When N_{O} in scandium orthovanadate (ScVO₄) (Cmcm, No. 63) (8g site at (0.24, 0.98, 0.25)) is calculated with r2SCAN with HSE06 band edges, the (0/+) level relative to the valence band maximum is 1.20 eV, the (0/+) level's depth below the conduction band minimum is 3.42 eV, the (-/0) level relative to the valence band maximum is 2.20 eV and the (-/0) level's depth below the conduction band minimum is 2.43 eV.

We ran DD-RSH-CAM on V_{Te} in AgCuCdSiTe₄ (I-4, No. 82) (remark: further charges may be stable) and found that its (0/2+) level relative to the valence band maximum is 0.07 eV, its (0/2+) level's depth below the conduction band minimum is 1.31 eV, its (2-/0) level relative to the valence band maximum is 1.31 eV and its (2-/0) level's depth below the conduction band minimum is 0.08 eV.

When Sr_{Sc} in strontium scandium sulfide SrSc₂S₄ (Pnma, No. 62) (Wyck. 4c, x/a = 0.06, y/b = 0.25, z/c = 0.39) is calculated with r2SCAN with HSE06 band edges (remark: further charges may be stable), the (-/0) level relative to the valence band maximum is 0.29 eV and the (-/0) level's depth below the conduction band minimum is 2.04 eV.

When Cu vacancy in Cu2CdGeTeSe3 (Cm) is calculated with HSE06, the (-/0) level relative to the valence band maximum is 0.04 eV and the (-/0) level's depth below the conduction band minimum is 0.76 eV.